Computed values

crystal	symmetry	system	method	remark	result	observed
YGa2AlN4	Pmm2	-	r²SCAN	-	density 5.159 g/cm³; mean distance to the nearest neighbour 1.959 Å; lattice constant a 3.293 Å; lattice constant b 6.864 Å; lattice constant c 4.434 Å; mean distance from the Y site to its 4 nearest neighbours 2.224 Å	-
Ba1 O4 Sc2	No. 15	-	r²SCAN	-	density 4.94 g/cm³; energy above competing phases -1 meV/atom; cohesive energy 6.67 eV/atom	-
ZrTi2	P6/mmm	-	LDA	-	density 5.75 g/cm³; energy above competing phases 46 meV/atom; states at Fermi level 1.11 per eV per atom	-
Hf3 N4 Nb1	No. 139	-	PBEsol	-	density 12.69 g/cm³; energy above competing phases 44 meV/atom; states at Fermi level 0.30 per eV per atom	-
Hf1 Ir1 Si1	No. 62	-	revTPSS	-	density 14.27 g/cm³; states at Fermi level 0.61 per eV per atom	-
Cu1 O20 V8	No. 10	-	r²SCAN	-	density 3.66 g/cm³; energy above competing phases 31 meV/atom; cohesive energy 5.76 eV/atom; states at Fermi level 0.23 per eV per atom	-
KCuZrSeS2	Cmcm	-	r²SCAN	-	density 4.06 g/cm³; cohesive energy 4.57 eV/atom	-
Ir2 Ru1 Zn9	No. 166	-	r²SCAN	-	density 10.91 g/cm³; energy above competing phases 30 meV/atom; cohesive energy 3.03 eV/atom; states at Fermi level 0.38 per eV per atom	-
Bi2 Ge1 Mg1	No. 122	-	r²SCAN	-	density 6.214 g/cm³; mean distance to the nearest neighbour 2.785 Å; lattice constant a 6.618 Å; lattice constant c 12.57 Å; mean distance from the Bi site to its 4 nearest neighbours 2.820 Å	-
Al9 Ba1 Fe2	No. 191	-	r²SCAN	-	density 3.76 g/cm³	density = 3.64 g/cm³ (single crystal, measured density)
Ga5 Sc4 Ti1	No. 123	-	r²SCAN	elastically unstable	density 5.29 g/cm³	-
a-Si₀.₆₅La₀.₃Al₀.₀₅O₁.₃₅N₀.₃₁₇	-	-	r²SCAN+rVV10	a learned potential made the glass	density 3.97 g/cm³	-
Ba4TaV3O12	Immm	-	r²SCAN	-	density 6.97 g/cm³; energy above competing phases 33 meV/atom; cohesive energy 6.29 eV/atom	-
Ge4 Ta2 Ti1 V4 Zr1	No. 25	1/1 superlattice	r²SCAN	-	density 8.886 g/cm³; mean distance to the nearest neighbour 2.584 Å; lattice constant a 3.663 Å; lattice constant b 7.109 Å; lattice constant c 7.143 Å; mean distance from Ti to its 5 nearest neighbours 2.627 Å	-
melt-quenched amorphous Y₂O₃–Ta₂O₅–Al₂O₃ (62 mol% Y₂O₃, 32 mol% Ta₂O₅, 6 mol% Al₂O₃)	-	-	r²SCAN+rVV10	a learned potential made the glass	density 6.363 g/cm³; Young's modulus 118.223 GPa; mean coordination of the cations 6.401; mean bond length 2.200 Å; formation energy -3.574 eV/atom	-
Pd13 Te2	No. 2	-	r²SCAN	-	density 11.44 g/cm³; energy above competing phases 19 meV/atom; cohesive energy 4.00 eV/atom; states at Fermi level 0.66 per eV per atom	-